{"compound": "C18H4F4N4S4", "space_group": "P-1, no. 2", "method": "HSE06+D3", "longest distance from H to its first shell of neighbours [Å]": 1.083}